Simulation summary

[r2SCAN] tetragonal Eu₂Ni₄GeSi₃ (space group #99): states at the Fermi level per eV per atom of its element (Eu 5d) = 0.59, states at the Fermi level per eV per atom of its element (Eu 4f) = 1.33, states at the Fermi level per eV per atom of its element (Ni 3d) = 0.74, states at the Fermi level per eV per atom of its element (Ge 4s) = 0.034, states at the Fermi level per eV per atom of its element (Ge 4p) = 0.42, states at the Fermi level per eV per atom of its element (Si 3p) = 0.39
[r2SCAN] TiN(111)/GaN(101̄0) contact with C_N at the interface, 3.03×10¹⁴/cm² (remark: the contact is strongly strained; a lone dopant may differ; an idealized interface; this method failed its lab check on Si and Ge): energy relative to the main interface site (in place of N, in the interior of GaN) = 1.32 eV, energy relative to the main interface site (in place of N, in the sixth atomic layer of GaN) = 1.16 eV, energy relative to the main interface site (in place of N, in the third atomic layer of GaN) = 0.87 eV, energy relative to the main interface site (in place of N, in the second atomic layer of GaN) = 0.22 eV, energy relative to the main interface site (in place of N, in the first atomic layer of GaN) = 0.59 eV, energy relative to the main interface site (in place of N, in the first atomic layer of TiN) = 0.39 eV
[r2SCAN] tetragonal Sr₅Pd₂Ge (space group #140): site moments (Ge) = 0.03 μB
[HSE06] orthorhombic La₂SiO₄Se (space group #57), Hᵢ (remark: further charges may be stable): transition level above valence band (+1/-1) = 1.96 eV, transition level below conduction band (+1/-1) = 1.80 eV